First-principles data

orthorhombic NaSi3As3 [Cmc2_1, no. 36], bands: hse06, direction: fastest, kelvin: 300, field: 100, length: 50 / ensemble Monte Carlo (on r²SCAN's valleys corrected by HSE06) (remark: with couplings borrowed from higher states) / μe along the field (Monte Carlo): 140 cm²/(V s)